HISS+SOC predicts that Ba2SbZnN [P4/mmm, tetragonal] has a frequency of the lowest Γ-point optical mode (negative values denote imaginary frequencies) of -175.2 1/cm.